First-principles data

Mn3FeAu2C2 [Pm] / PET-OMat-S (machine-learned potential) / unit cell volume: 95.26 Å³ / number of formula units Z: 1
Y2NbVO8 [I-4m2] / DFT (PBEsol) / unit cell volume: 330.2 Å³ / number of formula units Z: 2
ZnSnO3 (zinc metastannate) [R3c] / DFT (PBEsol) / unit-cell volume (hexagonal axes, 30 atoms): 349.3 Å³
ordered Sn1.5Si1.5N4 [P-6] / PET-MAD-S 1.6 (machine-learned potential) / unit-cell volume (14 atoms): 183.9 Å³ / volume per atom: 13.13 Å³
La6RhIr2Pd [R3] / DFT (r2SCAN) / conventional cell volume (hexagonal axes): 909.9 Å³ / number of atoms in the cell: 30
Ti2MnB2 [P4/mbm] / DFT (r2SCAN) / volume of the unit cell: 103.4 Å³ / number of atoms in the cell: 10 / volume per atom: 10.34 Å³
KBe4As3 [P4/mmm] / GAM / volume of the conventional unit cell (Z = 1): 141.9 Å³
ZrVRu2 [P4/mmm] / SevenNet-0 (machine-learned potential) / conventional cell volume (4 atoms): 63.32 Å³